With r2SCAN, we obtain for TlAlO2 (Pna21) a unit cell volume (16 atoms) of 241.6 Å³.
With r²SCAN+U, we obtain for LiMo2(PO4)3 (P-1) a unit cell volume (Z = 2) of 470.5 Å³.
With r2SCAN, we obtain for Cu2SrGeP (I4mm) a unit-cell volume (10 atoms) of 174.4 Å³.
With r2SCAN, we obtain for In3AgNi2 (Cmmm) a unit cell volume of 224.7 Å³, a number of formula units Z of 2 and a volume per atom of 18.73 Å³.
With r2SCAN, we obtain for BiCdRbBr2Cl4 (C2) a cell volume V (Z = 2) of 629.8 Å³.
With MS1, we obtain for LuSiO (R-3m) a unit cell volume (hexagonal axes, Z = 6) of 293.1 Å³ and a volume per atom of 16.28 Å³.
Calculations on GeIr2O5 (P-1) with r2SCAN yield a conventional cell volume of 851.2 Å³ and a number of atoms in the cell of 80.
Calculations on IrPtAl2 (Cmmm) with N12 yield a unit cell volume of 110.3 Å³ and a number of formula units Z of 2.
With r2SCAN, we obtain for BP4O7N3 (Cc) a unit-cell volume of 704.4 Å³, a number of atoms in the cell of 60 and a volume per atom of 11.74 Å³.
With AM05, we obtain for marcasite-type RuSb2 a unit cell volume of 125.3 Å³ and a number of atoms in the cell of 6.
Calculations on Hg3Se2Br2 (C2/m) with PBE0 yield a unit cell volume of 1766 Å³ and a number of atoms in the cell of 56.
Calculations on HfSiC2 (R3m) with PET-OMAD-S (machine-learned potential) yield a cell volume V (hexagonal axes) of 156.4 Å³ and a number of atoms in the cell of 12.
With LDA, we obtain for NbTaTiN3 (C2) a volume of the conventional unit cell (12 atoms) of 119.8 Å³ and a volume per atom of 9.982 Å³.
With PBE, we obtain for VLiK2Se4 (Fddd) a unit cell volume (Z = 8) of 1917 Å³.
With HSE06, we obtain for CsYW2O8 (P-3m1) a conventional cell volume of 265.9 Å³, a number of atoms in the cell of 12 and a volume per atom of 22.16 Å³.
With r2SCAN, we obtain for pyrochlore Ca2Sb2O7 a unit cell volume of 1107 Å³, a number of atoms in the cell of 88 and a volume per atom of 12.58 Å³.
With LDA, we obtain for zinc-blende CdSe (F-43m) a unit cell volume (Z = 4) of 220.2 Å³ and a volume per atom of 27.53 Å³.
Calculations on Cu3Au-type Cu3Pt with MS2 yield a conventional cell volume (Z = 1) of 49.08 Å³.
Calculations on In2BeBa2Se6 (Cc) with r²SCAN+rVV10 yield a volume of the conventional unit cell of 1316 Å³ and a number of atoms in the cell of 44.
With PBE+D3(BJ), we obtain for hexagonal CuSe a conventional cell volume (12 atoms) of 236.9 Å³.
With r2SCAN, we obtain for Sn2PdCa2 (C2/m) a unit-cell volume (Z = 4) of 516.2 Å³.
With r2SCAN, we obtain for ZnSc6S2 (P-62m) a unit cell volume of 172.1 Å³ and a number of atoms in the cell of 9.
With PET-OMat-S (machine-learned potential), we obtain for BeZnTe2 (P-4m2) a unit cell volume of 104.1 Å³ and a number of formula units Z of 1.
Calculations on Cu2GeSSe2 (Cmc21) with PBEsol yield a conventional cell volume of 480.0 Å³ and a number of formula units Z of 4.
With r2SCAN, we obtain for GaY3C (Pm-3m) a volume of the unit cell of 114.4 Å³ and a number of formula units Z of 1.
With PBEsol, we obtain for MgLuCuP2 (P3m1) a unit cell volume (5 atoms) of 89.18 Å³ and a volume per atom of 17.84 Å³.
Calculations on Sn2CaS3 (I4/mmm) with PBEsol yield a volume of the conventional unit cell (Z = 2) of 280.6 Å³.
With PBE+U, we obtain for CoAgF5 (C2/c) a volume of the unit cell (28 atoms) of 415.8 Å³ and a volume per atom of 14.85 Å³.
Calculations on TiZnSb2O6 (Pm) with r2SCAN yield a unit cell volume of 139.7 Å³ and a number of atoms in the cell of 10.
With r²SCAN+rVV10, we obtain for SrCs2Cl4 (Pbam) a conventional cell volume of 516.5 Å³ and a number of atoms in the cell of 14.
With PBE, we obtain for Al2La2I (P63/mmc) a volume of the conventional unit cell of 296.6 Å³ and a number of atoms in the cell of 10.
Calculations on V (Im-3m) with PBE yield a volume of the unit cell of 26.94 Å³ and a number of atoms in the cell of 2.